Crystal  Symmetry  Functional  Hull distance [meV atom⁻¹]  Cohesive energy of the solid [eV atom⁻¹]  Crystal density [g/cc]
orthorhombic CdCsCuF6  #74  r2SCAN meta-GGA  0.0  3.53  4.77